DFT results

Compound	Symmetry	Method	Result
cesium manganese chloride (Cs4Mn3Cl10)	#139	r²SCAN+U+rVV10	largest spin magnetic moment in an atom-centered sphere 4.48 Bohr magnetons
molybdenum manganese gallium nitride (MoMn2GaN)	#123	r²SCAN	largest spin magnetic moment in an atom-centered sphere 2.93 Bohr magnetons; energy of the lowest competing magnetic order relative to the lowest altermagnetic order -31 meV per magnetic atom